[HSE06] double perovskite IrMgNd2O6 (remark: 4f moments left out): largest absolute integrated magnetization in any Ir atomic sphere = 0.51 μ_B
[r2SCAN] Ga-I, (100) surface, Ga-terminated, with Ga beneath: WF = 4.5 eV [experiment: Ga (Cmce): work function = 4.25 eV]
[r2SCAN+rVV10] C7H6CuIN4 (C2, #5): C11 = 22.1 GPa, C12 = 14.7 GPa, C13 = 15.0 GPa, C22 = 20.8 GPa, C23 = 14.4 GPa, C33 = 31.5 GPa
[r2SCAN] SnPdCu2S4 (I-42m, #121): calculated bandgap energy = 0.0 eV
[r2SCAN] Ba(NH3)(BH4)2 (Pnma): modulus of rigidity (G) = 9.3 GPa, Young's modulus E = 23.7 GPa, Poisson coefficient = 0.27, density ρ = 2.09 g/cm³, incompressibility K = 16.5 GPa, universal anisotropic index = 0.15
[r2SCAN shifted to the HSE06 gap] GaScBi2O6 (P21/c, #14): index of refraction for b-polarized light (589 nm) = 2.48, refractive index at 589 nm for light polarized nearly perpendicular to the ab plane = 2.51, principal refractive index at 589 nm (9° from a) = 2.53
[r2SCAN+rVV10] Cd3PCl3 (P-3m1, #164): per-axis rms displacement of Cd atoms from equilibrium at 0 K = 0.050 Å, per-axis rms displacement of P atoms from equilibrium at 0 K = 0.051 Å, per-axis rms displacement of Cl atoms from equilibrium at 0 K = 0.062 Å
[r2SCAN shifted to the HSE06 gap + SOC] BiCs (P21/c, #14): calculated absorption edge offset above Eg = 0.01 eV, coefficient of direct absorption for 589 nm light = 31 per μm, η_max of an ideal 0.5 μm thick solar cell (direct transitions only) = 20.0 %
[r2SCAN] LaY5Mg6 (Cmmm): logarithmic volume derivative of the magnetic moment = 0.80, incompressibility K = 40.9 GPa
[LDA] BiAlScLiO6 (R3, #146): orientationally averaged electronic relative permittivity εr,∞ = 5.196, long-wavelength index of refraction (isotropic average) = 2.279
[r2SCAN+rVV10 shifted to the HSE06 gap] C22H12S2 (P1, #1): calculated absorption edge offset above Eg = 0.06 eV, coefficient of direct absorption for 589 nm light = 6.1 per μm, η_max of an ideal 0.5 μm thick solar cell (direct transitions only) = 22.5 %
[r2SCAN+rVV10 with HSE06 band edges] Sr4SbAsO (I4mm, #107), point defect F_O (remark: further charges may be stable): trap level Et − Ev (1+/0) = 1.73 eV, trap depth Ec − Et (1+/0) = 0.01 eV
[r2SCAN] CuMg7 (P-6m2, #187): hyperbolic window width = 0.00 eV, mean interband ε″ (800–2500 nm) = 63
[r2SCAN] Ca3Ag9Al2 (Immm): bare Drude plasma energy = 4.65 eV, smallest principal value of unscreened ħω_p = 3.93 eV, lowest plasmon frequency = 8.39 eV, −ε1/ε2 at 633 nm = 1.5, solar energy absorption of an opaque layer = 21 %, visible transmittance T_vis at a film thickness of 10 nm = 36 %
[a learned potential] amorphous Ta2O5-SiO2-Al2O3 (molar ratio 32.1:47.3:20.6): density ρ = 4.421 g/cm³, total atom concentration = 65.366 atoms/nm³, average cation coordination number = 4.550
[r2SCAN] Gd2Hf2O5S2 (I4/mmm): convex hull distance ΔE_hull = 8 meV atom⁻¹, cohesion energy = 7.10 eV/atom, density ρ = 7.37 g/cm³, ΔEf with SOC = -3.377 eV/atom